ZnSe0.25Te0.75–MgSe heterointerface on a (001) ZnSe0.25Te0.75 substrate by HSE06 with spin–orbit coupling → Ec(MgSe) - Ec(ZnSe0.25Te0.75) -0.00376 eV, Ev(ZnSe0.25Te0.75) - Ev(MgSe) 1.62 eV, calculated Eg(ZnSe0.25Te0.75) 1.87 eV, calculated Eg(MgSe) 3.49 eV
In0.0625Al0.3125Ga0.625As–Al0.125Ga0.875As heterointerface on a (110) GaAs substrate by HSE06 with spin–orbit coupling → Ec(Al0.125Ga0.875As) - Ec(In0.0625Al0.3125Ga0.625As) -0.146 eV, Ev(In0.0625Al0.3125Ga0.625As) - Ev(Al0.125Ga0.875As) -0.069 eV, calculated Eg(In0.0625Al0.3125Ga0.625As) 1.656 eV, calculated Eg(Al0.125Ga0.875As) 1.441 eV
In0.9375Ga0.0625As0.75Sb0.25–InAs heterointerface on a (001) InAs substrate by HSE06 with spin–orbit coupling → Ec(InAs) - Ec(In0.9375Ga0.0625As0.75Sb0.25) -0.068 eV, Ev(In0.9375Ga0.0625As0.75Sb0.25) - Ev(InAs) 0.291 eV, calculated Eg(In0.9375Ga0.0625As0.75Sb0.25) 0.077 eV, calculated Eg(InAs) 0.300 eV
InAs–Al0.3125Ga0.6875Sb heterointerface on a (110) AlSb substrate by HSE06 with spin–orbit coupling → Ec(Al0.3125Ga0.6875Sb) - Ec(InAs) 1.18 eV, Ev(InAs) - Ev(Al0.3125Ga0.6875Sb) -0.445 eV, calculated Eg(InAs) 0.135 eV, calculated Eg(Al0.3125Ga0.6875Sb) 0.867 eV
MgS0.5625Te0.4375–Hg0.1875Zn0.8125Se0.875Te0.125 heterointerface on a (110) InP substrate by HSE06 with spin–orbit coupling → Ec(Hg0.1875Zn0.8125Se0.875Te0.125) - Ec(MgS0.5625Te0.4375) -1.163 eV, Ev(MgS0.5625Te0.4375) - Ev(Hg0.1875Zn0.8125Se0.875Te0.125) -0.280 eV, calculated Eg(MgS0.5625Te0.4375) 2.817 eV, calculated Eg(Hg0.1875Zn0.8125Se0.875Te0.125) 1.375 eV
InAs0.25P0.75–In0.8125Al0.1875As heterointerface on a (001) InAs0.625P0.375 substrate by HSE06 with spin–orbit coupling → Ec(In0.8125Al0.1875As) - Ec(InAs0.25P0.75) -0.0960 eV, Ev(InAs0.25P0.75) - Ev(In0.8125Al0.1875As) -0.149 eV, calculated Eg(InAs0.25P0.75) 0.956 eV, calculated Eg(In0.8125Al0.1875As) 0.711 eV
Si0.65625Ge0.28125Sn0.0625–Ge heterointerface on a (001) Ge substrate by HSE06 with spin–orbit coupling → Ec(Ge) - Ec(Si0.65625Ge0.28125Sn0.0625) 0.392 eV, Ev(Si0.65625Ge0.28125Sn0.0625) - Ev(Ge) -0.364 eV, calculated Eg(Si0.65625Ge0.28125Sn0.0625) 0.688 eV, calculated Eg(Ge) 0.716 eV
Al0.75Ga0.25P–GaP heterointerface on a (001) Al0.75Ga0.25P substrate by HSE06 with spin–orbit coupling → Ec(GaP) - Ec(Al0.75Ga0.25P) 0.396 eV, Ev(Al0.75Ga0.25P) - Ev(GaP) -0.468 eV, calculated Eg(Al0.75Ga0.25P) 2.24 eV, calculated Eg(GaP) 2.17 eV
Si0.875Ge0.125–Si0.46875Ge0.53125 heterointerface on a (110) Si0.84375Ge0.15625 substrate by HSE06 with spin–orbit coupling → Ec(Si0.46875Ge0.53125) - Ec(Si0.875Ge0.125) 0.127 eV, Ev(Si0.875Ge0.125) - Ev(Si0.46875Ge0.53125) -0.421 eV, calculated Eg(Si0.875Ge0.125) 1.072 eV, calculated Eg(Si0.46875Ge0.53125) 0.777 eV
InAs–MgSe0.875Te0.125 heterointerface on a (110) InAs substrate by HSE06 with spin–orbit coupling (remark: this method failed a lab check: barrier for electrons) → Ec(MgSe0.875Te0.125) - Ec(InAs) 1.252 eV
InAs–Al0.8125Ga0.1875As0.1875Sb0.8125 heterointerface on a (110) InAs substrate by HSE06 with spin–orbit coupling → Ec(Al0.8125Ga0.1875As0.1875Sb0.8125) - Ec(InAs) 1.334 eV, Ev(InAs) - Ev(Al0.8125Ga0.1875As0.1875Sb0.8125) -0.204 eV, calculated Eg(InAs) 0.300 eV, calculated Eg(Al0.8125Ga0.1875As0.1875Sb0.8125) 1.430 eV
Ba0.5Ca0.5Hf0.25Sn0.75O3–CaHfO3 heterointerface on a (001) KTaO3 substrate by a dielectric-dependent hybrid with spin–orbit coupling (remark: this method failed a lab check: barrier for electrons) → Ec(CaHfO3) - Ec(Ba0.5Ca0.5Hf0.25Sn0.75O3) 1.819 eV
GaAs0.625Sb0.375–GaAs0.75Sb0.25 heterointerface on a (001) In0.4375Al0.5625As substrate by HSE06 with spin–orbit coupling → Ec(GaAs0.75Sb0.25) - Ec(GaAs0.625Sb0.375) -0.091 eV, Ev(GaAs0.625Sb0.375) - Ev(GaAs0.75Sb0.25) 0.063 eV, calculated Eg(GaAs0.625Sb0.375) 0.709 eV, calculated Eg(GaAs0.75Sb0.25) 0.682 eV
InP/In0.4375Ga0.5625As on InP(001) by HSE06 with spin–orbit coupling → Ec(In0.4375Ga0.5625As) - Ec(InP) -0.303 eV, Ev(InP) - Ev(In0.4375Ga0.5625As) -0.454 eV, calculated Eg(InP) 1.38 eV, calculated Eg(In0.4375Ga0.5625As) 0.627 eV
In0.5625Ga0.4375As/In0.75Al0.25As0.0625P0.9375 on InP(001) by HSE06 with spin–orbit coupling → Ec(In0.75Al0.25As0.0625P0.9375) - Ec(In0.5625Ga0.4375As) 0.629 eV, Ev(In0.5625Ga0.4375As) - Ev(In0.75Al0.25As0.0625P0.9375) 0.482 eV, calculated Eg(In0.5625Ga0.4375As) 0.601 eV, calculated Eg(In0.75Al0.25As0.0625P0.9375) 1.71 eV
In0.25Al0.75As0.4375P0.5625/AlAs0.625P0.375 on GaAs(001) by HSE06 with spin–orbit coupling → Ec(AlAs0.625P0.375) - Ec(In0.25Al0.75As0.4375P0.5625) -0.125 eV, Ev(In0.25Al0.75As0.4375P0.5625) - Ev(AlAs0.625P0.375) 0.044 eV, calculated Eg(In0.25Al0.75As0.4375P0.5625) 2.017 eV, calculated Eg(AlAs0.625P0.375) 1.935 eV
β-In0.5Ga1.5O3–β-In0.25Ga1.75O3 heterointerface on a (001) β-In0.25Ga1.75O3 substrate by a dielectric-dependent hybrid with spin–orbit coupling → Ec(β-In0.25Ga1.75O3) - Ec(β-In0.5Ga1.5O3) 0.127 eV, calculated Eg(β-In0.5Ga1.5O3) 4.56 eV, calculated Eg(β-In0.25Ga1.75O3) 4.74 eV
In0.4375Al0.125Ga0.4375As–AlAs0.9375Sb0.0625 heterointerface on a (001) AlAs0.6875Sb0.3125 substrate by HSE06 with spin–orbit coupling → Ec(AlAs0.9375Sb0.0625) - Ec(In0.4375Al0.125Ga0.4375As) 0.427 eV, Ev(In0.4375Al0.125Ga0.4375As) - Ev(AlAs0.9375Sb0.0625) 0.309 eV, calculated Eg(In0.4375Al0.125Ga0.4375As) 0.928 eV, calculated Eg(AlAs0.9375Sb0.0625) 1.664 eV
Hg0.625Mg0.375S0.75Se0.25–Zn0.0625Cd0.9375S0.625Se0.375 heterointerface on a (001) ZnS0.3125Te0.6875 substrate by HSE06 with spin–orbit coupling → Ec(Zn0.0625Cd0.9375S0.625Se0.375) - Ec(Hg0.625Mg0.375S0.75Se0.25) 0.350 eV, Ev(Hg0.625Mg0.375S0.75Se0.25) - Ev(Zn0.0625Cd0.9375S0.625Se0.375) 0.047 eV, calculated Eg(Hg0.625Mg0.375S0.75Se0.25) 1.378 eV, calculated Eg(Zn0.0625Cd0.9375S0.625Se0.375) 1.775 eV
Zn0.1875Cd0.8125Se/Cd0.5Mg0.5S0.3125Se0.3125Te0.375 on InP(001) by HSE06 with spin–orbit coupling → Ec(Cd0.5Mg0.5S0.3125Se0.3125Te0.375) - Ec(Zn0.1875Cd0.8125Se) 0.532 eV, Ev(Zn0.1875Cd0.8125Se) - Ev(Cd0.5Mg0.5S0.3125Se0.3125Te0.375) -0.257 eV, calculated Eg(Zn0.1875Cd0.8125Se) 1.46 eV, calculated Eg(Cd0.5Mg0.5S0.3125Se0.3125Te0.375) 1.73 eV
Al0.875Ga0.125P–Al0.1875Ga0.8125P heterointerface on a (001) GaP substrate by HSE06 with spin–orbit coupling → Ec(Al0.1875Ga0.8125P) - Ec(Al0.875Ga0.125P) 0.438 eV, Ev(Al0.875Ga0.125P) - Ev(Al0.1875Ga0.8125P) -0.408 eV, calculated Eg(Al0.875Ga0.125P) 2.203 eV, calculated Eg(Al0.1875Ga0.8125P) 2.233 eV
Ba0.5Ca0.5Sn0.75Ti0.25O3–Ba0.5Sr0.5Hf0.5Ge0.5O3 heterointerface on a (001) Ba0.5Ca0.5Sn0.75Ti0.25O3 substrate by a dielectric-dependent hybrid with spin–orbit coupling (remark: this method failed a lab check: barrier for electrons) → Ec(Ba0.5Sr0.5Hf0.5Ge0.5O3) - Ec(Ba0.5Ca0.5Sn0.75Ti0.25O3) 1.851 eV
Cd0.375Mg0.625Te/Cd0.8125Mg0.1875Te on CdTe(001) by HSE06 with spin–orbit coupling → Ec(Cd0.8125Mg0.1875Te) - Ec(Cd0.375Mg0.625Te) -0.392 eV, Ev(Cd0.375Mg0.625Te) - Ev(Cd0.8125Mg0.1875Te) -0.271 eV, calculated Eg(Cd0.375Mg0.625Te) 2.219 eV, calculated Eg(Cd0.8125Mg0.1875Te) 1.555 eV
GaAs0.75Sb0.25–Ge heterointerface on a (110) GaAs substrate by HSE06 with spin–orbit coupling (remark: this method failed a lab check: barrier for electrons) → Ec(Ge) - Ec(GaAs0.75Sb0.25) -0.0527 eV
In0.25Ga0.75P–In0.375Ga0.625P heterointerface on a (001) GaAs substrate by HSE06 with spin–orbit coupling → Ec(In0.375Ga0.625P) - Ec(In0.25Ga0.75P) -0.023 eV, Ev(In0.25Ga0.75P) - Ev(In0.375Ga0.625P) 0.055 eV, calculated Eg(In0.25Ga0.75P) 1.919 eV, calculated Eg(In0.375Ga0.625P) 1.951 eV
KTa0.5Nb0.5O3–YLuO3 heterointerface on a (001) NdScO3 substrate by a dielectric-dependent hybrid with spin–orbit coupling (remark: this method failed a lab check: barrier for electrons) → Ec(YLuO3) - Ec(KTa0.5Nb0.5O3) 3.400 eV
BiScO3–KTaO3 heterointerface on a (001) KTaO3 substrate by a dielectric-dependent hybrid with spin–orbit coupling (remark: this method failed a lab check: barrier for electrons) → Ec(KTaO3) - Ec(BiScO3) -0.587 eV
PbSnO3–BaTiO3 heterointerface on a (001) BaTiO3 substrate by a dielectric-dependent hybrid with spin–orbit coupling (remark: this method failed a lab check: barrier for electrons) → Ec(BaTiO3) - Ec(PbSnO3) -0.205 eV
AlAs0.25Sb0.75/Al0.6875Ga0.3125Sb on GaSb(001) by HSE06 with spin–orbit coupling → Ec(Al0.6875Ga0.3125Sb) - Ec(AlAs0.25Sb0.75) 0.207 eV, Ev(AlAs0.25Sb0.75) - Ev(Al0.6875Ga0.3125Sb) -0.252 eV, calculated Eg(AlAs0.25Sb0.75) 1.380 eV, calculated Eg(Al0.6875Ga0.3125Sb) 1.335 eV
BiScO3–LaAl0.5In0.5O3 heterointerface on a (001) PrScO3 substrate by a dielectric-dependent hybrid with spin–orbit coupling (remark: this method failed a lab check: barrier for electrons) → Ec(LaAl0.5In0.5O3) - Ec(BiScO3) 1.502 eV
CdS0.375Se0.625–In0.3125Ga0.6875P0.125Sb0.875 heterointerface on a (110) InAs substrate by HSE06 with spin–orbit coupling (remark: this method failed a lab check: barrier for electrons) → Ec(In0.3125Ga0.6875P0.125Sb0.875) - Ec(CdS0.375Se0.625) 0.548 eV
GaAs–In0.1875Ga0.8125As heterointerface on a (001) GaAs substrate by HSE06 with spin–orbit coupling → Ec(In0.1875Ga0.8125As) - Ec(GaAs) -0.192 eV, Ev(GaAs) - Ev(In0.1875Ga0.8125As) -0.078 eV, calculated Eg(GaAs) 1.304 eV, calculated Eg(In0.1875Ga0.8125As) 1.035 eV